First-principles data

Ca3Zn2In4 [C2/m]
functional: r2SCAN
volume: 25.0 Å³/atom